First-principles data

At the LDA level, VMo3 (Immm) shows a unit cell volume of 115.7 Å³ and a number of atoms in the cell of 8. At the r2SCAN level, Bi₃O₅ (P-1, no. 2) shows a conventional cell volume of 267.7 Å³, a number of atoms in the cell of 16 and a volume per atom of 16.73 Å³.